Calculated properties

Within r²SCAN+rVV10, InCdRb₂Br₅ [Cmc2₁, no. 36] is found to have an electrons per atom (filled shells, In 5p) of 0.9, an electrons per atom (filled shells, Br 4p) of 5.6 and a band centre from the valence band top (filled shells, Br 4p) of -2.36 eV.
Cs2MoBr4Cl2 [C2/m] was studied in r²SCAN+U+rVV10, where its Curie Weiss temperature equals 5.0 K.
Within r²SCAN, the (101̄) surface of BiSr₃O₆ [P2₁/c, no. 14] (outermost layer O, subsurface O and O) is found to have a tensile surface stress averaged over directions of 0.3 N/m.
Within WC, a neutral P-site vacancy (VP) (site 2 of 3) in Nb₄AsP₃ [Pc, no. 7] (32 atoms per supercell, pure elements as reference) (remark: doubtful: it includes the strain energy of another functional's geometry) is found to have a formation energy of 4.76 eV.